Computed values

Bi$_{7}$Ti$_{4}$TaO$_{21}$ (C2) was studied in r2SCAN, where its per-atom electron population of the occupied Bi(6s) states equals 1.8, its occupied Bi 6s band center relative to the valence band maximum equals -8.07 eV, its per-atom electron population of the occupied Bi(6p) states equals 1.3, its occupied Bi 6p band center relative to the valence band maximum equals -3.65 eV, its per-atom electron population of the occupied Ti(3d) states equals 2.0 and its occupied Ti 3d band center relative to the valence band maximum equals -3.20 eV.

Within r2SCAN, Mg$_{8}$Ga$_{2}$Ge (C2/m) is found to have a per-atom electron population of the occupied Ga(4s) states of 1.6, a barycentre of the filled part of the Ga 4s band referenced to the Fermi energy of -6.67 eV, a per-atom electron population of the occupied Ga(4p) states of 3.9, a barycentre of the filled part of the Ga 4p band referenced to the Fermi energy of -2.59 eV, a per-atom electron population of the occupied Ge(4s) states of 1.8 and a barycentre of the filled part of the Ge 4s band referenced to the Fermi energy of -8.85 eV.

CsPdGaF$_{6}$ (P312) was studied in r2SCAN, where its per-atom electron population of the occupied Cs(5p) states equals 6.0, its occupied Cs 5p band center relative to the valence band maximum equals -5.73 eV, its per-atom electron population of the occupied Pd(4d) states equals 8.3, its occupied Pd 4d band center relative to the valence band maximum equals -1.37 eV, its per-atom electron population of the occupied Ga(4s) states equals 0.4 and its occupied Ga 4s band center relative to the valence band maximum equals -6.50 eV.

Sc2Ir3PtSi4 (P-4m2) was studied in r2SCAN, where its per-atom electron population of the occupied Si(3p) states equals 2.9 and its barycentre of the filled part of the Si 3p band referenced to the Fermi energy equals -4.57 eV.